First-principles data

Q: What does r²SCAN+U give for CuF₈Ni₂Sr in Cmmm?
A: The electron mass (along a) is 10 m_e.

Task: estimate the DFT (r2SCAN) result for LaO₉Pu₂Rb₃ in P3m1.
Answer: electron mass (in the ab plane) 24 m_e and electron mass (along c) 19 m_e

Q: What does r²SCAN+rVV10 give for TlInAl2Br8 in R-3?
A: The electron mass (in the ab plane) is 1.2 m_e and the electron mass (along c) is 1.0 m_e.

Q: What does DFT (r2SCAN) give for orthorhombic CuO₂Sr?
A: The electron mass (along c) is 0.86 m_e and the electron mass (along b) is 34 m_e.

Q: What does DFT (r2SCAN) give for PdSe in P42/mbc?
A: The electron mass (in the ab plane) is 0.26 m_e and the electron mass (along c) is 0.38 m_e.

Task: estimate the r²SCAN+U result for Na₃O₆Sr₂U in C2/m.
Answer: electron mass (at 18° from the normal to the ab plane) 2.9 m_e, electron mass (at 18° from a) 4.7 m_e and electron mass (along b) 5.5 m_e

Task: estimate the r²SCAN+rVV10 result for Br₅Cs₂MgRb in Immm.
Answer: electron mass (along a) 0.37 m_e, electron mass (along c) 0.41 m_e and electron mass (along b) 0.41 m_e

Task: estimate the DFT (r2SCAN) result for CuO₆PtTa in P4₂nm.
Answer: electron mass (in the ab plane) 7.6 m_e and electron mass (along c) 4.3 m_e

Task: estimate the r²SCAN+rVV10 result for As₂K₂LiLu in Ibam.
Answer: electron mass (along c) 0.53 m_e, electron mass (along a) 1.8 m_e and electron mass (along b) 6.3 m_e

Q: What does r²SCAN+rVV10 give for C12H20Ge2O2 in P21/c?
A: The electron mass (at 14° from the normal to the bc plane) is 8.5 m_e, the electron mass (along b) is 19 m_e and the electron mass (at 14° from c) is 34 m_e.

Task: estimate the r²SCAN+U result for FMnNa₂O₄P in P2₁/c.
Answer: electron mass (along b) 0.48 m_e, electron mass (normal to the ab plane) 0.52 m_e and electron mass (along a) 0.53 m_e

Task: estimate the r²SCAN+U result for K₂FeMo₂O₈·2H₂O in P1̄.
Answer: electron mass (at 4° from a) 3.2 m_e, electron mass (at 18° from the normal to the ac plane) 13 m_e and electron mass (at 20° from c) 14 m_e

Q: What does r²SCAN+rVV10 give for RbKNaAs in P-3m1?
A: The electron mass (in the ab plane) is 0.15 m_e and the electron mass (along c) is 0.18 m_e.

Task: estimate the r²SCAN+rVV10 result for Ba₃Br₃N in C2/m.
Answer: electron mass (along a) 0.38 m_e, electron mass (normal to the ab plane) 0.41 m_e and electron mass (along b) 0.43 m_e

Task: estimate the r²SCAN+rVV10 result for BrClHLa in R3m.
Answer: electron mass (in the ab plane) 4.0 m_e and electron mass (along c) 17 m_e

Q: What does r²SCAN+rVV10 give for TlCl2 in I41/a?
A: The electron mass (in the ab plane) is 1.1 m_e and the electron mass (along c) is 2.0 m_e.

Q: What does DFT (r2SCAN) give for As₄Ba₃H₂O₁₄ in C2/c?
A: The electron mass (at 4° from [101]) is 0.50 m_e, the electron mass (along b) is 0.53 m_e and the electron mass (at 6° from [10−1]) is 0.55 m_e.

Q: What does r²SCAN+rVV10 give for TmHI2 in R3m?
A: The electron mass (in the ab plane) is 1.1 m_e and the electron mass (along c) is 0.42 m_e.

Task: estimate the DFT (r2SCAN) result for Ca₃LiO₆Sb in R3̄c.
Answer: electron mass (in the ab plane) 0.47 m_e and electron mass (along c) 0.47 m_e

Q: What does DFT (r2SCAN) give for HfO₆TeZn in P3̄1c?
A: The electron mass (in the ab plane) is 0.38 m_e and the electron mass (along c) is 0.52 m_e.

Q: What does DFT (r2SCAN) give for F₆HIrK in P1?
A: The electron mass (at 12° from a) is 42 m_e.

Q: What does r²SCAN+rVV10 give for CdFrNaS₂ in I4̄m2?
A: The electron mass (in the ab plane) is 0.23 m_e and the electron mass (along c) is 0.26 m_e.

Task: estimate the DFT (r2SCAN) result for Ag₂MgO₄ in I4₁/a.
Answer: electron mass (in the ab plane) 1.7 m_e and electron mass (along c) 3.1 m_e

Q: What does r²SCAN+U give for Mn5Fe4O12 in P-1?
A: The electron mass (at 19° from the normal to the bc plane) is 2.4 m_e, the electron mass (at 13° from [1−10]) is 17 m_e and the electron mass (at 6° from c) is 36 m_e.

Q: What does r²SCAN+U give for F₄MnTl₂ in I4/mmm?
A: The electron mass (in the ab plane) is 0.52 m_e and the electron mass (along c) is 0.79 m_e.

Q: What does r²SCAN+rVV10 give for BaGa₂S₂Se₂ in Cccm?
A: The electron mass (along b) is 0.40 m_e, the electron mass (along a) is 0.40 m_e and the electron mass (along c) is 0.51 m_e.

Task: estimate the r²SCAN+rVV10 result for AcISe in P4/nmm.
Answer: electron mass (in the ab plane) 0.52 m_e and electron mass (along c) 0.63 m_e

Task: estimate the DFT (r2SCAN) result for Ag₃Br₂F in Cmc2₁.
Answer: electron mass (along b) 0.24 m_e, electron mass (along c) 0.27 m_e and electron mass (along a) 0.32 m_e

Q: What does r²SCAN+U give for MnNiO₄Zn in P4₁22?
A: The electron mass (in the ab plane) is 1.5 m_e and the electron mass (along c) is 3.3 m_e.

Q: What does DFT (r2SCAN) give for Cu₂HfS₅Sr₂ in C2/m?
A: The electron mass (along b) is 0.27 m_e, the electron mass (at 10° from [10−1]) is 0.56 m_e and the electron mass (at 12° from [101]) is 2.9 m_e.

Q: What does DFT (r2SCAN) give for NpO₆TiTl in P312?
A: The electron mass (along c) is 42 m_e.

Q: What does DFT (r2SCAN) give for Al₃Ca₃NbO₁₄Si₂ in P321?
A: The electron mass (along c) is 1.3 m_e.